{"formula": "tetragonal BaPt2InGa intermetallic", "sg": "#129", "xc": "r²SCAN", "5p orbital population per In atom (occupied states)": 2.1, "occupied In 5p band center relative to the Fermi level [eV]": -3.33, "4s orbital population per Ga atom (occupied states)": 1.4, "occupied Ga 4s band center relative to the Fermi level [eV]": -6.66, "4p orbital population per Ga atom (occupied states)": 2.3, "occupied Ga 4p band center relative to the Fermi level [eV]": -3.24}
{"formula": "CoPuO4", "sg": "Cmmm", "xc": "r2SCAN+U", "3d orbital population per Co atom (occupied states)": 7.1, "occupied Co 3d band center relative to the valence band maximum [eV]": -2.92, "6d orbital population per Pu atom (occupied states)": 1.5, "occupied Pu 6d band center relative to the valence band maximum [eV]": -4.15, "5f orbital population per Pu atom (occupied states)": 4.7, "occupied Pu 5f band center relative to the valence band maximum [eV]": -2.14}
{"formula": "CaPtO3", "sg": "R-3", "xc": "r²SCAN", "5d orbital population per Pt atom (occupied states)": 7.6, "occupied Pt 5d band center relative to the valence band maximum [eV]": -3.65, "2p orbital population per O atom (occupied states)": 5.0, "occupied O 2p band center relative to the valence band maximum [eV]": -3.47}
{"formula": "orthorhombic copper chromium hafnium sulfide (CuCrHfS4)", "sg": "#74", "xc": "r²SCAN", "3d orbital population per Cu atom (occupied states)": 9.7, "occupied Cu 3d band center relative to the valence band maximum [eV]": -1.82, "3d orbital population per Cr atom (occupied states)": 4.7, "occupied Cr 3d band center relative to the valence band maximum [eV]": -2.59, "5d orbital population per Hf atom (occupied states)": 2.6, "3p orbital population per S atom (occupied states)": 4.7}
{"formula": "tetragonal strontium tin chloride (Sr3SnCl8)", "sg": "#139", "xc": "r2SCAN+rVV10", "5s orbital population per Sn atom (occupied states)": 2.0, "occupied Sn 5s band center relative to the valence band maximum [eV]": -4.33, "5p orbital population per Sn atom (occupied states)": 1.2, "3p orbital population per Cl atom (occupied states)": 5.7, "occupied Cl 3p band center relative to the valence band maximum [eV]": -2.11}
{"formula": "cubic Mg6Ni7Al16 intermetallic", "sg": "#225", "xc": "r²SCAN", "3d orbital population per Ni atom (occupied states)": 8.9, "occupied Ni 3d band center relative to the Fermi level [eV]": -2.73, "3p orbital population per Al atom (occupied states)": 2.6, "occupied Al 3p band center relative to the Fermi level [eV]": -4.25}
{"formula": "YRhPtZn", "sg": "F-43m", "xc": "r²SCAN", "4d orbital population per Y atom (occupied states)": 2.3, "occupied Y 4d band center relative to the Fermi level [eV]": -3.33, "4d orbital population per Rh atom (occupied states)": 8.6, "occupied Rh 4d band center relative to the Fermi level [eV]": -2.34, "5d orbital population per Pt atom (occupied states)": 9.1, "occupied Pt 5d band center relative to the Fermi level [eV]": -3.72}
{"formula": "monoclinic C4H16N2O8S2Zn", "sg": "#12", "xc": "r2SCAN+rVV10", "2p orbital population per N atom (occupied states)": 3.5, "occupied N 2p band center relative to the valence band maximum [eV]": -6.52, "1s orbital population per H atom (occupied states)": 0.6, "occupied H 1s band center relative to the valence band maximum [eV]": -5.06, "3d orbital population per Zn atom (occupied states)": 9.9, "occupied Zn 3d band center relative to the valence band maximum [eV]": -3.95}
{"formula": "monoclinic Pd3NiTiZr2As4", "sg": "#6", "xc": "r²SCAN", "4d orbital population per Pd atom (occupied states)": 9.2, "occupied Pd 4d band center relative to the Fermi level [eV]": -3.78, "4s orbital population per As atom (occupied states)": 1.6, "occupied As 4s band center relative to the Fermi level [eV]": -12.06, "4p orbital population per As atom (occupied states)": 3.8, "occupied As 4p band center relative to the Fermi level [eV]": -4.14}
{"formula": "Tm2Te4SO14", "sg": "P-1", "xc": "r²SCAN", "5d orbital population per Tm atom (occupied states)": 1.1, "occupied Tm 5d band center relative to the valence band maximum [eV]": -3.27, "5s orbital population per Te atom (occupied states)": 1.4, "occupied Te 5s band center relative to the valence band maximum [eV]": -7.89, "5p orbital population per Te atom (occupied states)": 1.9, "occupied Te 5p band center relative to the valence band maximum [eV]": -4.11}
{"formula": "orthorhombic CrAuGeS3", "sg": "#63", "xc": "r²SCAN", "4p orbital population per Ge atom (occupied states)": 2.0, "3p orbital population per S atom (occupied states)": 4.6, "occupied S 3p band center relative to the valence band maximum [eV]": -3.56}
{"formula": "trigonal calcium lanthanum platinum phosphide (CaLaPt2P2)", "sg": "#164", "xc": "r²SCAN", "5d orbital population per La atom (occupied states)": 2.0, "occupied La 5d band center relative to the Fermi level [eV]": -3.20, "4f orbital population per La atom (occupied states)": 0.2, "occupied La 4f band center relative to the Fermi level [eV]": -2.09, "5d orbital population per Pt atom (occupied states)": 9.1, "occupied Pt 5d band center relative to the Fermi level [eV]": -3.60}
{"formula": "NbWMo", "sg": "C2/m", "xc": "r²SCAN", "4d orbital population per Nb atom (occupied states)": 4.2, "occupied Nb 4d band center relative to the Fermi level [eV]": -2.32, "5d orbital population per W atom (occupied states)": 4.9, "occupied W 5d band center relative to the Fermi level [eV]": -2.45, "4d orbital population per Mo atom (occupied states)": 5.2, "occupied Mo 4d band center relative to the Fermi level [eV]": -2.47}
{"formula": "monoclinic IrAsP", "sg": "#14", "xc": "r²SCAN", "5d orbital population per Ir atom (occupied states)": 7.8, "occupied Ir 5d band center relative to the valence band maximum [eV]": -3.50, "4s orbital population per As atom (occupied states)": 1.7, "occupied As 4s band center relative to the valence band maximum [eV]": -11.05, "4p orbital population per As atom (occupied states)": 3.4, "occupied As 4p band center relative to the valence band maximum [eV]": -3.62}
{"formula": "monoclinic BaNbO6As", "sg": "#14", "xc": "r²SCAN", "4p orbital population per As atom (occupied states)": 1.2, "occupied As 4p band center relative to the valence band maximum [eV]": -4.53, "2p orbital population per O atom (occupied states)": 5.0, "occupied O 2p band center relative to the valence band maximum [eV]": -1.97}
{"formula": "monoclinic strontium cerium thorium arsenide (Sr3CeTh2As6)", "sg": "#12", "xc": "r2SCAN+rVV10", "4s orbital population per As atom (occupied states)": 1.6, "occupied As 4s band center relative to the valence band maximum [eV]": -9.34, "4p orbital population per As atom (occupied states)": 4.1, "occupied As 4p band center relative to the valence band maximum [eV]": -1.31}